DFT results

Compound; Symmetry; System; Functional; Remark; Result
InIrO₄; P2₁/c; at 600 K; r²SCAN; -; "a-axis phonon thermal conductivity κph 6.8 W/m-K; lattice thermal conductivity along [010] 6.6 W/m-K; lattice part of the thermal conductivity along c 7.9 W/m-K"
HfAuGa; F-43m; at 600 K; r²SCAN; -; "lattice thermal conductivity 7.8 W/m-K; κ_lat without phonon-isotope scattering 7.9 W/m-K; lattice thermal conductivity at a crystallite size of 100 nm 4.4 W/m-K; lattice thermal diffusivity αL 3.8 mm²/s; CV/V 2.04 MJ/(m³ K); Cv-weighted anharmonic phonon linewidth as % of frequency 1.1"
SrMgO₂; Pnma; at 600 K; r²SCAN; -; "lattice thermal conductivity 3.6 W/m-K; κ_lat without phonon-isotope scattering 3.6 W/m-K; lattice thermal conductivity at a crystallite size of 100 nm 3.2 W/m-K; lattice thermal diffusivity αL 1.3 mm²/s; CV/V 2.83 MJ/(m³ K); Cv-weighted anharmonic phonon linewidth as % of frequency 4.1"
Y₄Zr₃O₁₂; P1; at 300 K; r²SCAN; -; "a-axis phonon thermal conductivity κph 3.5 W/m-K; lattice thermal conductivity along [010] 2.9 W/m-K; lattice part of the thermal conductivity along c 3.0 W/m-K"
SrRuTeO₆; P312; at 300 K; r²SCAN; -; "lattice thermal conductivity 4.9 W/m-K; κ_lat without phonon-isotope scattering 4.9 W/m-K; lattice thermal conductivity at a crystallite size of 100 nm 3.5 W/m-K; lattice thermal diffusivity αL 2.2 mm²/s; CV/V 2.22 MJ/(m³ K); Cv-weighted anharmonic phonon linewidth as % of frequency 2.5"
CsCr₅S₈; C2/m; at 600 K; r²SCAN; -; "lattice thermal conductivity 3.4 W/m-K; κ_lat without phonon-isotope scattering 3.4 W/m-K; lattice thermal conductivity at a crystallite size of 100 nm 2.8 W/m-K; lattice thermal diffusivity αL 1.6 mm²/s; CV/V 2.08 MJ/(m³ K); Cv-weighted anharmonic phonon linewidth as % of frequency 1.8"
Mg₂PdO₄; Imma; at 300 K; r²SCAN; -; "lattice thermal conductivity 39 W/m-K; κ_lat without phonon-isotope scattering 41 W/m-K; lattice thermal conductivity at a crystallite size of 100 nm 17 W/m-K; lattice thermal diffusivity αL 14 mm²/s; CV/V 2.75 MJ/(m³ K); Cv-weighted anharmonic phonon linewidth as % of frequency 0.61"
Sr₂Pd₃O₈; R3̄m; at 300 K; r²SCAN; -; "a-axis phonon thermal conductivity κph 21 W/m-K; lattice thermal conductivity along [010] 21 W/m-K; lattice part of the thermal conductivity along c 15 W/m-K"
LaAs₂P₃; P2₁/m; at 300 K; r²SCAN; -; "lattice thermal conductivity 2.4 W/m-K; κ_lat without phonon-isotope scattering 2.4 W/m-K; lattice thermal conductivity at a crystallite size of 100 nm 1.8 W/m-K; lattice thermal diffusivity αL 1.4 mm²/s; CV/V 1.66 MJ/(m³ K); Cv-weighted anharmonic phonon linewidth as % of frequency 1.8"
RbPt2S3; R-3m; at 300 K; r²SCAN; -; "a-axis phonon thermal conductivity κph 3.7 W/m-K; lattice thermal conductivity along [010] 3.7 W/m-K; lattice part of the thermal conductivity along c 0.58 W/m-K"
ZrTiS6; Pm; at 600 K; r2SCAN+rVV10; -; "a-axis phonon thermal conductivity κph 3.0 W/m-K; lattice thermal conductivity along [010] 5.4 W/m-K; lattice part of the thermal conductivity along c 0.78 W/m-K"
AgCrO₂F₂; P2₁/m; at 300 K; r2SCAN+U; -; "a-axis phonon thermal conductivity κph 1.5 W/m-K; lattice thermal conductivity along [010] 2.8 W/m-K; lattice part of the thermal conductivity along c 2.0 W/m-K"
LaSb₅O₁₂; R3̄m; at 300 K; r²SCAN; -; "lattice thermal conductivity 5.3 W/m-K; κ_lat without phonon-isotope scattering 5.3 W/m-K; lattice thermal conductivity at a crystallite size of 100 nm 3.3 W/m-K; lattice thermal diffusivity αL 2.4 mm²/s; CV/V 2.22 MJ/(m³ K); Cv-weighted anharmonic phonon linewidth as % of frequency 1.5"
SrRuN3; P2/m; at 300 K; r²SCAN; "metallic, and in good metals electrons carry most of the heat; the lattice part leaves out scattering by electrons, so may be too high"; "a-axis phonon thermal conductivity κph 4.1 W/m-K; lattice thermal conductivity along [010] 2.3 W/m-K; lattice part of the thermal conductivity along c 3.7 W/m-K"
MgAl₂GeN₄; I4̄2m; at 300 K; r²SCAN; -; "a-axis phonon thermal conductivity κph 94 W/m-K; lattice thermal conductivity along [010] 94 W/m-K; lattice part of the thermal conductivity along c 90 W/m-K"
3R-MoSe₂; -; at 600 K; r2SCAN+rVV10; -; "lattice thermal conductivity 17 W/m-K; κ_lat without phonon-isotope scattering 18 W/m-K; lattice thermal conductivity at a crystallite size of 100 nm 9.5 W/m-K; lattice thermal diffusivity αL 8.5 mm²/s; CV/V 1.96 MJ/(m³ K); Cv-weighted anharmonic phonon linewidth as % of frequency 0.68"